tetragonal La₂Pt₃AuAs₄ (space group P-4m2) / r2SCAN / La 5d orbital occupancy per atom 2.1 / centroid of the occupied La 5d PDOS (EF = 0) -3.21 eV / La 4f orbital occupancy per atom 0.2 / centroid of the occupied La 4f PDOS (EF = 0) -2.01 eV / Pt 5d orbital occupancy per atom 8.8 / centroid of the occupied Pt 5d PDOS (EF = 0) -3.94 eV